{"compound": "rutile WO₂", "method": "DFT-PBE", "volume of the unit cell (6 atoms) [Å³]": 67.41}
{"compound": "In₄AlP₃N₂", "space_group": "Cm", "method": "MS-PBEl", "volume of the unit cell [Å³]": 407.7, "number of formula units Z": 2, "volume per atom [Å³]": 20.39}
{"compound": "Co₈AgPd", "space_group": "C2/m", "method": "DFT-PBEsol", "volume of the unit cell (Z = 2) [Å³]": 231.2, "volume per atom [Å³]": 11.56}
{"compound": "Sr2AlNbO6", "space_group": "P4/mmm", "method": "DFT-PBEsol", "volume of the unit cell (Z = 1) [Å³]": 119.4}